[r2SCAN+rVV10] rhombohedral GaSbO3 (No. 148): vibrational entropy (50 K) = 8.0 J/(mol K), vibrational entropy (100 K) = 26.0 J/(mol K), vibrational entropy (200 K) = 65.5 J/(mol K), vibrational entropy (298 K) = 99.5 J/(mol K), vibrational entropy (600 K) = 174.5 J/(mol K), vibrational entropy (1000 K) = 235.0 J/(mol K)
[r2SCAN+rVV10] monoclinic K2TlSeS (No. 11): energy above hull = 49 meV/atom, cohesive energy = 2.96 eV/atom, states at Fermi level = 0.10 per eV per atom, unenhanced Sommerfeld coefficient = 1.20 mJ/(mol K²), density = 4.17 g/cm³, formation energy with spin-orbit coupling = -0.957 eV/atom